Simulation summary

ensemble Monte Carlo (on r²SCAN's valleys corrected by HSE06) run on SrZn2O3 (Immm) finished: Monte Carlo electron mobility along the field = 140 cm²/(V s), average electron energy at 300 kV/cm = 0.156 eV, electron ⟨v⟩ over the first 50 nm travelled at F = 300 kV/cm = 1.70 10⁷ cm/s, drift velocity of electrons in an electric field of 300 kV/cm = 1.79 10⁷ cm/s